According to DFT-r2SCAN, Na2 Ni1 O2 Rb1 in I4/mmm, No. 139 has a mean atoms-in-molecules (AIM) basin volume for Rb of 25.9 Å³, a mean atoms-in-molecules (AIM) basin volume for Na of 8.8 Å³, a mean atoms-in-molecules (AIM) basin volume for Ni of 21.2 Å³ and a mean atoms-in-molecules (AIM) basin volume for O of 18.1 Å³.

According to anisotropic Eliashberg theory in PBEsol, B1 N1 V3 in Cmcm, No. 63 has a superconducting transition temperature from anisotropic Eliashberg theory of 0.5 K.

According to DFT-HSE06, Rb2AgIrCl6 in Fm-3m has a calculated direct gap E$_{g}$^dir of 2.20 eV, a calculated electronic band gap E$_{g}$ with SOC included of 2.05 eV and a calculated direct band gap with SOC of 2.05 eV.

According to DFT-r2SCAN, Ga1 Mg3 Pd2 in P4/mmm, No. 123 has a magnitude of e²qQ/h at the Ga site of 3.08 MHz and a highest nuclear quadrupole resonance frequency of gallium of 1.54 MHz.

At the r²SCAN shifted to the HSE06 gap level, cubic perovskite RbHgF$_{3}$ shows a direct absorption coefficient at 589 nm of 0.00 per μm and an ideal solar conversion efficiency of a 0.5 micron thick PV cell without phonon-assisted absorption of 0.0 %.

According to r²SCAN+rVV10, O2 S2 Tl2 U1 in C2/m, No. 12 has an E$_{hull}$ of 61 meV/atom, an atomization energy per atom of 4.94 eV atom⁻¹, a mass per unit volume of 7.66 g/cc and a formation energy per atom including spin-orbit coupling of -1.690 eV atom⁻¹.

According to r²SCAN with HSE06 band edges, Si on the N site in C1 Ca1 N2 in R-3m, No. 166 (growth conditions giving the lowest defect formation energy) (remark: further charges may be stable) has a ΔE$_{f}$(q = +2) with the Fermi energy at the VBM of 2.49 eV, a ΔE$_{f}$(q = +1) with the Fermi energy at the VBM of 3.83 eV, a ΔE$_{f}$(q = 0) with the Fermi energy at the VBM of 5.40 eV and a ΔE$_{f}$(q = -1) with the Fermi energy at the VBM of 8.34 eV.

According to r²SCAN+rVV10 shifted to the HSE06 gap, Bi1 In1 S1 in C2/m, No. 12 has a n(589 nm) for E ⊥ bc of 3.58, an index of refraction for b-polarized light (589 nm) of 3.77 and a refractive index along the c axis at 589 nm of 3.97.

At the DFT-r2SCAN level, ordered Hg$_{0.2}$Cd$_{0.8}$S in Cmc2$_{1}$, No. 36 shows a net magnetic moment μ of 0.00 μB/atom.

At the DFT-PBEsol level, KRbTlI3 in C2/c (remark: doubtful) shows a directionally averaged hole effective mass (harmonic mean) of 0.874 mₑ.

According to DFT-r2SCAN, Ga2 Mg1 Zn2 in I4/mmm, No. 139 has a DOS at the Fermi level of 0.20 per eV per atom.

According to SevenNet-l3i5 (machine-learned potential), Au2Ag2Ga in Cmcm has an energy relative to the C2/c phase of 16.61 meV/atom.